Calculated properties

- Hf<sub>4</sub>CrN<sub>5</sub> in R-3m, no. 166: DFT-PBEsol density of states within about 0.2 eV of the Fermi level 0.292 states/eV per atom, spin polarisation near the Fermi level -19.54 %, largest spin moment on one atom 1.724 μB
- Ag<sub>2</sub>RuBr<sub>6</sub> in Fm-3m, no. 225, at the lattice parameters of K<sub>2</sub>RuBr<sub>6</sub>: DFT (LDA) density of states within about 0.2 eV of the Fermi level 0.554 states/eV per atom, spin polarisation near the Fermi level -67.78 %, largest spin moment on one atom 1.225 μB
- ordered CdSe<sub>0.4</sub>Te<sub>0.6</sub> in Immm, no. 71: DFT-PBEsol density of states within about 0.2 eV of the Fermi level 0.320 states/eV per atom
- Mo2ReS4Se2 in Cm, at 2 GPa: DFT (LDA) density of states within about 0.2 eV of the Fermi level 0.551 states/eV per atom
- CdLaAu<sub>2</sub>Zn<sub>2</sub> in P-3m1, no. 164, +2.25% strain along [11-20], no Poisson relaxation: DFT-PBEsol density of states within about 0.2 eV of the Fermi level 0.547 states/eV per atom, energy relative to the unstrained cell 4.918 meV/atom, uniaxial stress, positive in tension 3.244 GPa
- Ta<sub>2</sub>IrO<sub>6</sub> in P-3m1, no. 164, at the lattice parameters of Ru<sub>2</sub>IrO<sub>6</sub>: r²SCAN+rVV10 density of states within about 0.2 eV of the Fermi level 0.535 states/eV per atom
- LiAl3 in Cmmm: PBEsol+D3(BJ) density of states within about 0.2 eV of the Fermi level 0.374 states/eV per atom, mean Fermi velocity 10.85 10⁵ m/s
- Na<sub>2</sub>MoBr<sub>6</sub> in R-3, no. 148, -4.5% strain along [11-20], no Poisson relaxation: DFT-r2SCAN density of states within about 0.2 eV of the Fermi level 0.433 states/eV per atom, spin polarisation near the Fermi level 100 %, largest spin moment on one atom 1.693 μB
- PtPd<sub>5</sub> in C2/m, no. 12, (100) surface, 9.0 Å slab: DFT-PBEsol density of states within about 0.2 eV of the Fermi level 2.093 states/eV per atom
- Sc<sub>2</sub>Pd<sub>2</sub>Ag in P4/mbm, no. 127, (100) surface, 7.3 Å slab: DFT-r2SCAN (remark: doubtful) density of states within about 0.2 eV of the Fermi level 0.904 states/eV per atom
- Sc<sub>4</sub>AsSbBi<sub>2</sub> in P2/m, no. 10: DFT-PBEsol density of states within about 0.2 eV of the Fermi level 0.215 states/eV per atom, shear modulus (Hill average) 37.34 GPa, Young's modulus (Hill average) 95.64 GPa, Poisson's ratio (Hill average) 0.281, longitudinal speed of sound in a polycrystal 4.227 km/s, transverse speed of sound in a polycrystal 2.334 km/s
- V7Ag in I4/mmm: DFT-r2SCAN density of states within about 0.2 eV of the Fermi level 1.006 states/eV per atom